First-principles data

pseudocubic Si3P4 in P-43m, no. 215, Ge dopant on a P site | r²SCAN with HSE06 band edges | number of unpaired electrons in the +1 charge state 0.00 | number of unpaired electrons in the 0 charge state 1
cubic dimagnesium stannide, Co dopant on a Mg site | r²SCAN with HSE06 band edges (remark: further charges may be stable) | number of unpaired electrons in the -1 charge state 2
Sr3Ga2P4 in C2/c, P vacancy, site 8f at 0.16 0.08 0.58 | r²SCAN with HSE06 band edges (remark: further charges may be stable) | number of unpaired electrons in the +3 charge state 0.00 | number of unpaired electrons in the +2 charge state 1 | number of unpaired electrons in the +1 charge state 0.00 | number of unpaired electrons in the 0 charge state 1 | number of unpaired electrons in the -1 charge state 0.00
copper sesquioxide in Fdd2, no. 43, O self-interstitial | r²SCAN with HSE06 band edges | number of unpaired electrons in the +1 charge state 1 | number of unpaired electrons in the 0 charge state 0.00
2H-tungsten(IV) selenide, Fe dopant on a W site | r²SCAN+rVV10 with HSE06 band edges | number of unpaired electrons in the +1 charge state 1 | number of unpaired electrons in the -1 charge state 3 | number of unpaired electrons in the -2 charge state 4 | number of unpaired electrons in the -3 charge state 5
Mg2HgSe3 in Cc, no. 9, Li dopant on a Hg site | r²SCAN+rVV10 with HSE06 band edges (remark: further charges may be stable) | number of unpaired electrons in the 0 charge state 1 | number of unpaired electrons in the -1 charge state 0.00
BiRhS in P213, Rh vacancy | r²SCAN with HSE06 band edges (remark: further charges may be stable) | number of unpaired electrons in the +1 charge state 2 | number of unpaired electrons in the -1 charge state 0.00 | number of unpaired electrons in the -2 charge state 1 | number of unpaired electrons in the -3 charge state 0.00
InAlSb2 in R3m, Sb on Al's site | r²SCAN+rVV10 with HSE06 band edges | number of unpaired electrons in the +2 charge state 0.00 | number of unpaired electrons in the +1 charge state 1 | number of unpaired electrons in the 0 charge state 0.00
Na3DyCl6 in P21/c, no. 14, Na self-interstitial | r²SCAN+rVV10 with HSE06 band edges (remark: further charges may be stable) | number of unpaired electrons in the +1 charge state 0.00 | number of unpaired electrons in the 0 charge state 1
α-trisilicon tetranitride, Si vacancy, Wyckoff 6c, x = 0.08, y = 0.51, z = 0 | r²SCAN with HSE06 band edges (remark: further charges may be stable) | number of unpaired electrons in the +3 charge state 1 | number of unpaired electrons in the +2 charge state 0.00 | number of unpaired electrons in the 0 charge state 2 | number of unpaired electrons in the -1 charge state 1 | number of unpaired electrons in the -2 charge state 0.00 | number of unpaired electrons in the -3 charge state 1
Rb2YScTe4 in P2/m, no. 10, Zr dopant on a Sc site | r²SCAN+rVV10 with HSE06 band edges | number of unpaired electrons in the +1 charge state 0.00 | number of unpaired electrons in the 0 charge state 1 | number of unpaired electrons in the -1 charge state 2
CsNaTe in P4/nmm, no. 129, Cs vacancy | r²SCAN+rVV10 with HSE06 band edges (remark: further charges may be stable) | number of unpaired electrons in the 0 charge state 1 | number of unpaired electrons in the -1 charge state 0.00
Mg2ZnO3 in P-3m1, no. 164, Zn vacancy | r²SCAN with HSE06 band edges | number of unpaired electrons in the -1 charge state 1 | number of unpaired electrons in the -2 charge state 0.00
Ba2Sc2(B2O5)(BO3)2 in C2/c, no. 15, Mg dopant on a Sc site, Wyckoff site 4a, x = 0, y = 0, z = 0 | r²SCAN with HSE06 band edges (remark: further charges may be stable) | number of unpaired electrons in the 0 charge state 1 | number of unpaired electrons in the -1 charge state 0.00
Sr7Zr(BO3)6 in R-3, no. 148, Cr dopant on a Zr site | r²SCAN with HSE06 band edges | number of unpaired electrons in the +2 charge state 0.00 | number of unpaired electrons in the +1 charge state 1 | number of unpaired electrons in the 0 charge state 2 | number of unpaired electrons in the -1 charge state 3 | number of unpaired electrons in the -2 charge state 4
takedaite (tricalcium borate), B self-interstitial | r²SCAN with HSE06 band edges (remark: further charges may be stable) | number of unpaired electrons in the +3 charge state 0.00 | number of unpaired electrons in the +1 charge state 0.00 | number of unpaired electrons in the 0 charge state 1 | number of unpaired electrons in the -1 charge state 0.00
C20H4F10O6 in P21/c, no. 14, S dopant on a F site, atomic position 4e: 0.46, 0.09, 0.85 | r²SCAN+rVV10 with HSE06 band edges | number of unpaired electrons in the +1 charge state 0.00 | number of unpaired electrons in the 0 charge state 1 | number of unpaired electrons in the -1 charge state 0.00
ZnTi(BO3)2 in P21/c, no. 14, Ti-on-Zn antisite | r²SCAN with HSE06 band edges (remark: further charges may be stable) | number of unpaired electrons in the +2 charge state 0.00 | number of unpaired electrons in the +1 charge state 1 | number of unpaired electrons in the 0 charge state 2
TbTaO4 in C2/c, Co on Ta's site | r²SCAN with HSE06 band edges | number of unpaired electrons in the +3 charge state 5 | number of unpaired electrons in the +1 charge state 3 | number of unpaired electrons in the -1 charge state 5 | number of unpaired electrons in the -2 charge state 4 | number of unpaired electrons in the -3 charge state 3
NaCuTiS3 in Pnma, no. 62, N dopant on a S site, Wyckoff 4c, x = 0.09, y = 0.25, z = 0.57 | r²SCAN with HSE06 band edges | number of unpaired electrons in the 0 charge state 1 | number of unpaired electrons in the -1 charge state 0.00
yttrium aluminium monoclinic in P21/c, no. 14, Mg dopant on an Y site, atomic position 4e: 0.41, 0.63, 0.06 | r²SCAN with HSE06 band edges (remark: further charges may be stable) | number of unpaired electrons in the +1 charge state 0.00 | number of unpaired electrons in the 0 charge state 1 | number of unpaired electrons in the -1 charge state 0.00
KCdSb in P4/nmm, no. 129, Cd-on-K antisite | r²SCAN+rVV10 with HSE06 band edges | number of unpaired electrons in the +1 charge state 0.00 | number of unpaired electrons in the 0 charge state 1 | number of unpaired electrons in the -1 charge state 0.00
10H-carborundum in P3m1, no. 156, vanadium dopant on a Si site, Wyckoff position 1c at (2/3, 1/3, 0.7) | r²SCAN with HSE06 band edges | number of unpaired electrons in the +1 charge state 0.00 | number of unpaired electrons in the 0 charge state 1 | number of unpaired electrons in the -1 charge state 2
In3PO4 in P63, no. 173, N dopant on an O site, 2b position, fractional coordinates 1/3, 2/3, 0.19 | r²SCAN with HSE06 band edges | number of unpaired electrons in the 0 charge state 1 | number of unpaired electrons in the -1 charge state 0.00